Calculated properties

MgIn<sub>2</sub>SiP<sub>4</sub> (#121), carriers: electrons
functional: a model fitted to full electron-phonon transport (PBEsol, on bands fitted to HSE06's, with spin-orbit coupling)
optimized power factor S²σ for electron doping (directional mean, model calibrated on full matrix elements): 18 μW/(cm K²)

HgCd<sub>3</sub>S<sub>4</sub> (#215)
functional: a model fitted to full electron-phonon transport (PBEsol, on bands fitted to HSE06's)
optimized power factor S²σ for electron doping (directional mean, model calibrated on full matrix elements): 4.3 μW/(cm K²)